Simulation summary

* TiMo5 intermetallic (C2/m, monoclinic): DFT (r2SCAN) magnetic moment 0.00 μB/formula unit
* Li2EuHfF8 (lithium europium hafnium fluoride) (I-4, tetragonal): DFT (r2SCAN) magnetic moment 7.00 μB/formula unit
* NaBa2Fe2N3 (C2/c): hybrid DFT (HSE06) magnetic moment 0.00 μB/formula unit
* BiAl3O6 (bismuth aluminum oxide) (P-3, trigonal): r²SCAN+rVV10 magnetic moment 0.00 μB/formula unit